Calculated properties

Within HSE06 hybrid DFT, the (010) surface of WO3 in Pbcm (ending in O over W, from the bulk band edges) is found to have a surface ionization potential of 8.79 eV.
The (100) facet of CoNi<sub>5</sub> in P4/mmm, no. 123 (terminated by 2 Ni (out of 3 Ni), with CoNi<sub>2</sub> beneath and, on the other side, terminated by Ni (out of 3 Ni), with CoNi<sub>2</sub> beneath) was studied in r2SCAN meta-GGA, where its mean surface energy γ equals 2.56 J/m^2 and its mean direction-averaged surface stress (tensile positive) equals 1.7 N/m.
NpSe<sub>2</sub>I<sub>2</sub> in C2/m, no. 12 was studied in r2SCAN+rVV10 shifted to the HSE06 gap, where its RI at 589 nm (vibration direction 15° from b) equals 2.32, its n(589 nm) at 40° from c equals 2.68 and its n(589 nm) at 23° from the a axis equals 2.98.
Within HSE06 hybrid DFT, Cs<sub>2</sub>MnF<sub>4</sub> in I4/mmm, no. 139 is found to have a calculated E<sub>g</sub> of 5.19 eV.
TiNi<sub>6</sub>Pd in P4/mmm, no. 123 was studied in r2SCAN meta-GGA, where its E<sub>form</sub> equals -0.17 eV/atom.
LaHICl in P6<sub>3</sub>mc, no. 186 was studied in r2SCAN+rVV10, where its formation energy relative to the convex hull equals 3 meV atom⁻¹, its atomization energy per atom equals 4.17 eV/atom, its volumetric mass density equals 4.79 g/cc and its E<sub>form</sub> (SOC) equals -1.832 eV/atom.
Tl<sub>2</sub>CS<sub>3</sub> in C2/c, no. 15 was studied in r2SCAN+rVV10, where its formation energy relative to the convex hull equals 90 meV atom⁻¹, its atomization energy per atom equals 3.74 eV/atom, its volumetric mass density equals 6.04 g/cc and its E<sub>form</sub> (SOC) equals -0.085 eV/atom. As measured, Tl2CS3 (phase not stated) has a formation enthalpy of -87.9 kJ/mol (298 K).
CdZnO<sub>2</sub> in P-4m2, no. 115 was studied in r2SCAN meta-GGA, where its elastic constant C<sub>11</sub> equals 176 GPa, its elastic constant C<sub>12</sub> equals 79.3 GPa, its elastic constant C<sub>13</sub> equals 120 GPa, its elastic constant C<sub>33</sub> equals 153 GPa, its elastic constant C<sub>44</sub> equals 36.2 GPa and its elastic constant C<sub>66</sub> equals 11.6 GPa.
ThC in C2/m, no. 12 was studied in r2SCAN meta-GGA (remark: the magnetic order is undecided), where its maximum magnetic moment on an individual atom equals 0.08 μB, its μ_0M_s equals 0.09 T and its absolute spin polarisation at the Fermi level equals 30 %.
Within r2SCAN+rVV10, a film of Al(100) (Fm-3m) on HfSiO<sub>4</sub>(101) (I4<sub>1</sub>/amd), fit 3 (remark: this method failed a lab check: work of separation) is found to have a work per unit area to separate the interface into two free surfaces of 1.25 J/m^2.
Within Boltzmann equation in the hybrid HSE06, CaGe(BO<sub>3</sub>)<sub>2</sub> in R-3, no. 148 is found to have a ratio of coherences' conductivity κ<sub>C</sub> to total lattice thermal conductivity at room temperature (Boltzmann equation, HSE06) of 2.14 %, an anisotropy factor κ<sub>lat</sub>(max)/κ<sub>lat</sub>(min) at room temperature from the BTE with the HSE06 hybrid functional of 1.83, a HSE06 Boltzmann-transport lattice thermal conductivity κ<sub>l</sub> along the poorest-conducting direction at room temperature of 8.22 W/m-K, an avg. phonon linewidth/frequency (300 K, BTE, HSE06) of 1.10 % and an orientation-averaged phonon thermal conductivity at room temperature calculated with the HSE06 hybrid functional of 12.76 W/m-K.
SrLaAu<sub>2</sub> in Amm2, no. 38 was studied in r2SCAN meta-GGA, where its number of electrons in occupied 5d states per La atom equals 2.3, its DOS-weighted average of E − E<sub>F</sub> over occupied La 5d states equals -2.15 eV, its number of electrons in occupied 4f states per La atom equals 0.2, its DOS-weighted average of E − E<sub>F</sub> over occupied La 4f states equals -2.32 eV, its number of electrons in occupied 5d states per Au atom equals 9.7 and its DOS-weighted average of E − E<sub>F</sub> over occupied Au 5d states equals -4.84 eV.
Within r2SCAN meta-GGA, a random alloy of Cr<sub>0.125</sub>Zr<sub>0.875</sub>O<sub>2</sub> in P2<sub>1</sub>/c, no. 14 is found to have a mixing enthalpy ΔH<sub>mix</sub> of 32.2 meV atom⁻¹, an Ω (regular solution model) of 0.884 eV per shared site and a volumetric mass density of 5.70 g/cc.
Within r2SCAN meta-GGA, Mo<sub>3</sub>N<sub>2</sub> in R-3c, no. 167 is found to have a ρ × λ (worst axis) of 11.9 ×10⁻¹⁶ Ω m².
Ti<sub>6</sub>ZnSn in P-6m2, no. 187 was studied in r2SCAN meta-GGA, where its plasma frequency equals 1.61 eV, its root-mean-square Fermi velocity equals 2.03 ×10⁵ m/s, its ρ<sub>0λ</sub> product equals 41.1 ×10⁻¹⁶ Ω m², its smallest principal plasma frequency equals 1.40 eV, its ħω_p (max) equals 1.97 eV and its ρλ along the most favorable axis equals 30.4 ×10⁻¹⁶ Ω m².
Within PET-OMAD-S (machine-learned potential), Mg<sub>3</sub>STe<sub>2</sub> in Imm2, no. 44 is found to have a volume of 29.3 Å³/atom.
a-Al<sub>0.63</sub>Si<sub>0.27</sub>B<sub>0.1</sub>O<sub>1.635</sub> was studied in r2SCAN meta-GGA (remark: a learned potential made the glass), where its static dielectric constant equals 6.974.
Electrons in SrLaAlO<sub>4</sub> in I4mm, no. 107 was studied in HSE06 + spin-orbit coupling, where its thermoelectric power at 900 K and a carrier density of 1e+18 cm⁻³ equals -572 μV K⁻¹, its thermoelectric power at 900 K and a carrier density of 1e+19 cm⁻³ equals -374 μV K⁻¹, its thermoelectric power at 900 K and a carrier density of 1e+20 cm⁻³ equals -187 μV K⁻¹ and its thermoelectric power at 900 K and a carrier density of 1e+21 cm⁻³ equals -58 μV K⁻¹.
Within r2SCAN+rVV10, RbLaPuBr<sub>6</sub> in P-31c, no. 163 is found to have a magnetic moment at the La site of 0.09 μB and a magnetic moment at the Pu site of 5.45 μB.
YPt<sub>3</sub>P in I4mm, no. 107 was studied in r2SCAN meta-GGA, where its E<sub>form</sub> equals -1.10 eV/atom.
In4AlP4Sb in Imm2 was studied in r2SCAN meta-GGA, where its shear sound speed (polycrystalline) equals 2.675 km s⁻¹ and its elastic Debye temperature θ<sub>D</sub> equals 298.9 K.
Within r2SCAN meta-GGA, a neutral calcium vacancy defect in CaCu<sub>3</sub>Rh<sub>4</sub>O<sub>12</sub> in Im-3, no. 204 (at the Ca-rich extreme) (remark: Another defect let the crystal relax to a form that is 3 meV per atom lower, so the crystal may be unstable, though in a metal so small a gain may come from the sampling of k-points) is found to have an unrelaxed formation energy E<sub>f</sub> of 7.93 eV and a net magnetic moment change Δμ of 2.2 μB.
the GaSb/In<sub>0.125</sub>Al<sub>0.125</sub>Ga<sub>0.75</sub>Sb interface, (001) orientation, at the in-plane lattice constant of GaSb was studied in HSE06 + spin-orbit coupling, where its conduction band discontinuity ΔE<sub>c</sub> (positive if higher in In<sub>0.125</sub>Al<sub>0.125</sub>Ga<sub>0.75</sub>Sb) equals 0.0401 eV, its valence band discontinuity ΔE<sub>v</sub> (positive if higher in GaSb) equals 0.00457 eV, its calculated bandgap of GaSb equals 0.589 eV and its calculated bandgap of In<sub>0.125</sub>Al<sub>0.125</sub>Ga<sub>0.75</sub>Sb equals 0.634 eV.
LaSiP3 in P21/c was studied in r2SCAN + spin-orbit coupling (remark: The undoped crystal's own electrons and holes change the coefficient by 10 μV/K or more up to 10¹⁸ per cm³ at 900 K, and the second set's often at heavier doping and lower temperature too. Those values hang on the gap, and on giving electrons and holes the same relaxation time. r2SCAN usually makes a gap too narrow. HSE06 gives these bands a gap of 1.27 eV), where its intrinsic electrical conductivity divided by the relaxation time at 600 K equals 0.00083 ×10¹⁸ per Ω m s and its intrinsic electrical conductivity divided by the relaxation time at 900 K equals 0.036 ×10¹⁸ per Ω m s.